Within r2SCAN+U, Dy₂MnPdO₆ (dysprosium manganese palladium oxide) (P2₁/c) is found to have a free path beyond which half of the heat is carried at 300 K by the Boltzmann equation in r2SCAN+U of 52.9 nm and a share of the heat-carrying phonons' scattering that is by four-phonon collisions at 300 K by the Boltzmann equation in r2SCAN+U of 9.0 %.
ScV2O6 (Cm) was studied in r2SCAN+U, where its free path beyond which half of the heat is carried at 300 K by the Boltzmann equation in r2SCAN+U equals 7.1 nm, its share of the heat-carrying phonons' scattering that is by four-phonon collisions at 300 K by the Boltzmann equation in r2SCAN+U equals 11.8 % and its rise in the lattice thermal conductivity in r2SCAN+U at 300 K with one isotope of each element equals 0.17 %.